At the HSE06 hybrid DFT level, Ag3SiH2I3 (P21/m) (carriers: holes) shows a hole mass in HSE06, in the lightest direction of 0.38 mₑ, a hole mass in HSE06, in the heaviest direction of 2.18 mₑ, an assured density-of-states mass of the holes in HSE06 of 0.98 mₑ, a complexity factor of the holes in HSE06 of 1.3, an assured complexity factor of the holes in HSE06 of 1.3 and a least vertical distance from the holes' band to the next, near its edge, in HSE06 of 0.24 eV.